Computed values

Compound	Symmetry	System	Functional	Remark	Result
BaAg<sub>2</sub>SnS<sub>4</sub>	I222	-	r2SCAN with spin–orbit coupling	-	spin splitting of the valence band 1 meV; SOC-induced conduction-band spin splitting 0.00 meV
Ba<sub>3</sub>SeF<sub>3</sub>	R-3	-	r2SCAN+rVV10	-	E<sub>form</sub> -3.33 eV per atom
CaCuSF	P4/nmm	Cl<sub>S</sub> center	r2SCAN with HSE06 band edges	further charges may be stable	(+/-) defect level above the top of the valence band 2.20 eV; (+/-) defect level below the bottom of the conduction band 0.69 eV
LiTl<sub>3</sub>Mo<sub>2</sub>O<sub>8</sub>	P6<sub>3</sub>mc	-	r²SCAN	signs depend on the cell's orientation	piezoelectric matrix element e<sub>15</sub> (stress-charge form) -0.22 C m⁻²; piezoelectric matrix element e<sub>31</sub> (stress-charge form) 0.31 C m⁻²; piezoelectric matrix element e<sub>33</sub> (stress-charge form) -0.96 C m⁻²
BaTa2As2O11	R-3m	-2.4% biaxial strain in the (11-20) plane	HSE06	-	calculated lowest direct bandgap 4.412 eV
BaGa<sub>2</sub>Bi<sub>2</sub>	I4/mmm	-	r2SCAN+rVV10	-	absorptive part ε<sub>2</sub> of the interband dielectric function averaged from 800 to 2500 nm 20
ordered Hg<sub>0.5</sub>Zn<sub>0.5</sub>S	I-42d	holes in the valence band	HSE06 with spin–orbit coupling	-	highest power factor normalised by the relaxation time at 300 K 14 ×10¹⁰ W/(m K² s); highest power factor normalised by the relaxation time at 600 K 40 ×10¹⁰ W/(m K² s); highest power factor normalised by the relaxation time at 900 K 70 ×10¹⁰ W/(m K² s)
CuTiF<sub>6</sub>	I4/mmm	-	r²SCAN	-	E above hull 13 meV/atom; E<sub>coh</sub> 4.69 eV per atom; crystal density 3.21 g/cm³
glassy Al<sub>2</sub>O<sub>3</sub>-doped HfO<sub>2</sub> (23.5 mol% Al<sub>2</sub>O<sub>3</sub>)	-	-	r2SCAN+rVV10	a learned potential made the glass; this method failed its lab check; its conductivities tend to be low	κ<sub>AF</sub>(100 K) 0.385 W/(m K); κ<sub>AF</sub>(150 K) 0.557 W/(m K); κ<sub>AF</sub>(200 K) 0.694 W/(m K); κ<sub>AF</sub>(250 K) 0.799 W/(m K); κ<sub>AF</sub>(400 K) 0.975 W/(m K); κ<sub>AF</sub>(500 K) 1.03 W/(m K)
Cu<sub>2</sub>AuAsSe<sub>4</sub>	I-42m	holes in the valence band	r2SCAN with spin–orbit coupling	The undoped crystal's own electrons and holes change the coefficient by 10 μV/K or more up to 10²¹ per cm³ at 300 K, up to 10²¹ at 600 K and up to 10²¹ at 900 K, and the second set's often at heavier doping and lower temperature too. Those values hang on the overlap, and on giving electrons and holes the same relaxation time. r2SCAN can close a real gap	highest power factor normalised by the relaxation time at 300 K 5.9 ×10¹⁰ W/(m K² s); highest power factor normalised by the relaxation time at 600 K 21 ×10¹⁰ W/(m K² s); highest power factor normalised by the relaxation time at 900 K 31 ×10¹⁰ W/(m K² s)
WCr<sub>3</sub>Ni<sub>12</sub>	P4/mmm	-	r²SCAN	-	magnetization 0.55 T; electron spin polarisation at ε<sub>F</sub> 88 %
monoclinic Li<sub>2</sub>Co(SO<sub>4</sub>)<sub>2</sub>	-	-	r2SCAN+U	-	hole effective mass along the b axis 4.3 mₑ; hole effective mass at 8° from the c axis 5.4 mₑ; hole effective mass at 8° from the normal to the bc plane 7.9 mₑ
Nb<sub>2</sub>MoO<sub>8</sub>	Cmm2	-	r²SCAN	-	average volume per atom 14.0 Å³ per atom
YbPdPb	P-62m	-	HSE12s	-	calculated band gap 0.00 eV
Ag3TaTe4	P-43m	temperature: 300	HSE06	-	κ<sub>L</sub> along the highest-κ<sub>L</sub> direction (BTE, HSE06, 300 K) 2.12 W/(m K); average isotopically pure lattice thermal conductivity at 300 K (BTE, HSE06) 2.13 W/(m K); τ<sub>4ph</sub>⁻¹/τ<sub>tot</sub>⁻¹ for heat-carrying phonons at T = 300 K (HSE06, Boltzmann equation) 30.6 %; mean free path above which phonons carry half of the heat at 300 K (Boltzmann transport, HSE06) 90.8 nm; lattice thermal conductivity along the a axis at 300 K from the Boltzmann transport equation with HSE06 2.12 W/(m K); BTE-calculated LTC along the b axis at 300 K using HSE06 2.12 W/(m K)
ZrNbMn<sub>2</sub>Ge<sub>2</sub>	P4mm	cell parameters taken from ZrNbV<sub>2</sub>Ge<sub>2</sub>	PBEsol	-	net spin moment 0.71 μ_B/atom
Al<sub>2</sub>MoO<sub>6</sub>	P4<sub>2</sub>/mnm	Si<sub>Al</sub> center	r2SCAN with HSE06 band edges	further charges may be stable	zero-phonon line for hole capture in charge state 0 1.51 eV; lattice relaxation energy for hole capture by the 0 charge state 0.76 eV; average phonon energy for hole capture in charge state 0 81 meV; lower bound on the HR factor for hole capture at charge 0 9.3; ΔE<sub>b</sub> (classical, nonradiative hole capture, q = 0) 0.19 eV; vertical emission energy for radiative hole capture by the 0 state 0.75 eV
Hf<sub>3</sub>Ta<sub>3</sub>Sn<sub>2</sub>	R32	-	r²SCAN	-	DOS near E<sub>F</sub> (about ±0.4 eV) 1.025 states/eV per atom; largest normal-mode wavenumber at the simulation cell's Brillouin-zone center 206.9 1/cm
SrAg5	F-43m	on the lattice of CaAg5	HSE06	-	DOS near E<sub>F</sub> (about ±0.2 eV) 0.407 states/eV per atom
ZrAl<sub>2</sub>	P6<sub>3</sub>/mmc	-	r²SCAN	-	small-sphere absorption in water over the 400–700 nm range 11 μm²/μm³; small-sphere absorption in water over the 700–1350 nm range 3.8 μm²/μm³
CuAuSe<sub>2</sub>	C2/m	-	r2SCAN+rVV10	-	hyperbolic window width 0.60 eV; absorptive part ε<sub>2</sub> of the interband dielectric function averaged from 800 to 2500 nm 18
Pt3Ag	P4/mmm	-	r²SCAN	-	crystal density 18.29 g/cm³; average nearest-neighbour interatomic distance 2.770 Å; cell length a 2.770 Å; lattice constant c 8.204 Å; average distance from the Ag site to its 12 nearest neighbors 2.848 Å
anti-Ruddlesden–Popper Ba<sub>4</sub>As<sub>2</sub>O	I4/mmm	(101) surface, terminated by a half-occupied layer of BaO over Ba	r2SCAN+rVV10	-	out-of-plane displacement of outer barium atoms (positive away from the slab centre) -0.02 Å; out-of-plane displacement of outer oxygen atoms (positive away from the slab centre) -0.15 Å
Li(H2Se)(SeH)	C2/m	-	r2SCAN+rVV10	-	electron mass 8° off the ab-plane normal 0.34 mₑ; effective mass of electrons along the crystallographic b axis 0.53 mₑ; electron effective mass at 8° from the a axis 0.64 mₑ